Crystal; Symmetry; System; Functional; Remark; Result; measured
YPbNaCl6; P-31c; -; r2SCAN; -; r2SCAN band gap without spin-orbit coupling 4.32 eV; -
Pt6RhZr; P4/mmm; -; r2SCAN; -; magnetic moment at the Rh site 0.95 μ_B; -
(10-1)-oriented Al2CuSi2As5 surface; C2; -; r2SCAN; -; surface energy per unit area 0.83 J/m^2; -
VBiKBr6; P-31c; -; r2SCAN+U+rVV10; -; "hole effective mass in the ab plane 10 m_e; hole mass parallel to the c-axis 13 m_e"; -
KSbF4; Pmmn; -; HSE06; -; "electronic part of the relative permittivity (ε_el) 2.31; optical index n 1.52; birefringence 0.013; below-bandgap Fresnel reflectance 0.043; optical polarizability 7.68 Å³ per formula unit"; -
MgTiO3 (10-14) [R-3] on BaSnO3 (110) [Pm-3m]; -; -; r2SCAN+rVV10; -; "interfacial work of separation 1.77 J/m^2; shortest distance across the interface 1.87 Å; interface dipole potential step ΔV 0.741 eV"; -
NbLi3O4; Pnma; -; r2SCAN; -; bulk modulus K 61 GPa; -
GaPtNiSc; P-6m2; -; r2SCAN; -; "ε″ (interband, 3 eV) 13; ε″ (interband, 5 eV) 7.5"; -
Pt4Pd4Mn; I4/mmm; -; r2SCAN; -; "magnetic moment at the Mn site 4.08 μ_B; magnetic moment at the Pd site 0.30 μ_B; magnetic moment at the Pt site 0.30 μ_B"; -
Zn3MgTe4; P-4m2; -; PBEsol; -; "orientationally averaged effective hole mass (harmonic average) 0.233 m_e; Voigt–Reuss–Hill shear modulus 19.42 GPa; VRH Young's modulus 51.13 GPa; elastic constant C11 78.32 GPa; elastic constant C12 22.39 GPa"; -
InCa8; I4/mmm; -; r2SCAN; -; "spectral width of the hyperbolic regime 0.00 eV; average imaginary part of the interband relative permittivity (800–2500 nm) 34"; -
Ba3Sr2Ca4; C2/m; -; r2SCAN; -; "average QTAIM atomic volume of Ba 49.9 Å3; average QTAIM atomic volume of Sr 51.6 Å3; average QTAIM atomic volume of Ca 57.4 Å3"; -
Rh2(SeO3)3; P63/m; -; r2SCAN+SOC; -; "spin-splitting energy ΔE (VB) 0.00 meV; VB spin-splitting coefficient α 0.00 eV Å; conduction-band spin splitting 0.00 meV; k-linear conduction-band spin-splitting coefficient 0.00 eV Å"; -
CuDyBaTe3; Cmcm; -; r2SCAN+rVV10, at 300 K with vibrations; -; mean atomic volume at room temperature (r²SCAN, lattice vibrations included) 31.16 A^3/atom; -
Pt2B (10-10) [P63/mmc] on ScSe (100) [Fm-3m]; -; -; r2SCAN+rVV10; -; "interfacial work of separation 2.38 J/m^2; shortest distance across the interface 2.51 Å; contact potential difference (CPD) 2.27 eV"; -
(100)-oriented Ga3Cu2K surface; Cmcm; -; r2SCAN; -; adsorption energy of the undissociated NH3 molecule with the r²SCAN meta-GGA -0.46 eV; -
zinc-blende SiGe; F-43m; C on Si's site next to interstitial F, an ordered alloy; HSE06; "C_Si–F_i(-1) can rearrange into a lower defect; C_Si(0) can rearrange into a lower defect; F_i can rearrange into a lower defect"; binding energy E_b for C_{Si}⁰ + F_{i}⁻ → (C_{Si}–F_{i})⁻ (> 0 is attractive) -0.18 eV; -
KBiGeTe3; P3m1; -; r2SCAN+rVV10; -; "conduction-band effective mass parallel to the ab plane 0.18 m_e; c-axis electron effective mass 14 m_e"; -
MgZn2-type Tc2Zr; -; -; r2SCAN; -; "plasma frequency ω_p 3.84 eV; v_F,rms 3.31 ×10⁵ m/s; bulk resistivity × electron mean free path 11.5 ×10⁻¹⁶ Ω m²; lowest free-carrier plasma energy 3.69 eV; largest principal plasma frequency 4.11 eV; product of bulk resistivity and mean free path (ρ_0λ) along the optimal axis 10.2 ×10⁻¹⁶ Ω m²"; -
Sr2PtGe; P21/m; (103) surface, ending in Sr2PtGe over Sr2PtGe; r2SCAN; -; work function 3.05 eV; -
orthorhombic-I ZrO2; Pbca; -; r2SCAN; -; bulk modulus K 209 GPa; bulk modulus = 290 GPa (OI)
ZnCdSe2; Cm; Se-on-Zn antisite defect (Se_{Zn}), site 2a at 0.75 0 0.24, in the growth that favours it most; r2SCAN+rVV10 with HSE06 band edges; further charges may be stable; defect formation enthalpy with the Fermi energy at midgap 1.74 eV; -
NbCoLaCaO6; Pc; -; r2SCAN+U; -; bulk modulus K 158 GPa; -
Ga3Pd2Gd; P6/mmm; -; PET-OMat-S (machine-learned potential); -; enthalpy of formation -0.73 eV per atom; -
PbTe3; P4/mmm; -; PBEsol; -; "Voigt–Reuss–Hill shear modulus 14.82 GPa; VRH Young's modulus 40.45 GPa; elastic constant C11 91.62 GPa; elastic constant C12 67.83 GPa; elastic constant C13 2.84 GPa; elastic constant C33 122.0 GPa"; -
AlGa2As3; Cmc21; -; HSE06; -; calculated bandgap energy 1.74 eV; -
C8H34Co4N4O18P6; P-1; -; r2SCAN+rVV10; -; "elastic modulus c44 11.2 GPa; elastic modulus c55 8.3 GPa; elastic modulus c66 11.7 GPa; elastic modulus c14 4.0 GPa; elastic modulus c15 -0.3 GPa; elastic modulus c16 -2.3 GPa"; -
FeNi3 (100) [Pm-3m] on MgAu (100) [Pm-3m]; -; -; r2SCAN+rVV10; -; "interfacial work of separation 2.92 J/m^2; shortest distance across the interface 2.46 Å; contact potential difference (CPD) -0.11 eV"; -
LuScB2O6; R-3; -; HSE06+BSE; doubtful; "binding energy E_bind of the lowest momentum-direct exciton 0.981 eV; E_X (lowest bright state) 5.606 eV; refractive index at λ = 589 nm from the Bethe–Salpeter equation 1.916"; -
As2Te2Se; R-3m; (01-18) surface, ending in Te over As; r2SCAN+rVV10; -; "energy of filled surface states above the top of the valence band 0.22 eV; direction-averaged surface stress (tensile positive) 0.1 N/m"; -
Ag2CuAsS4; I-4; -; HSE06; -; calculated bandgap energy 1.55 eV; -
Li2MgRuO4; P2/m; -; r2SCAN; -; average electron effective mass 3.60 m_e; -